Simulation summary

According to DD-RSH-CAM, the Be self-interstitial (Be_i) in BeMgO2 (Pna2_1) (remark: further charges may be stable) has a (2+/+) CTL above the VBM of 6.97 eV, a (2+/+) CTL below the CBM of 1.73 eV, a (+/0) CTL above the VBM of 7.06 eV and a (+/0) CTL below the CBM of 1.64 eV.